Computed values

At the r2SCAN+U, with HSE06's ε∞ level, CuCo$_2$SiO$_5$ (C2/m) shows a Δn(0) of 0.565.